Formula, Space group, Method, Result
K1 Na1 P2 Zn2, "P4mm, No. 99", mBEEF, cell volume V (6 atoms) 129.6 Å³
AlB2N3, I-4m2, SevenNet-0 (machine-learned potential), unit cell volume 88.43 Å³; number of formula units Z 2
C1 Hf1 N1 Ti1, "P4mm, No. 99", DFT-PBEsol, conventional cell volume 86.68 Å³; number of formula units Z 2
Co1 Ir1 Pd1 Y4, "P2/m, No. 10", HISS, unit cell volume 310.8 Å³; number of atoms in the cell 14
Ruddlesden-Popper Sr2MnO4, -, DFT-r2SCAN, volume of the unit cell (Z = 2) 179.5 Å³
Co4CuAg, P4/mmm, DFT-r2SCAN, unit cell volume 72.63 Å³; number of atoms in the cell 6
In1 Ir1 Mg1 Zr1, "F-43m, No. 216", PET-OMat-S (machine-learned potential), cell volume (16 atoms) 291.2 Å³
Au3 Na1, "Fm-3m, No. 225", DFT-PBE, unit cell volume 301.4 Å³; number of atoms in the cell 16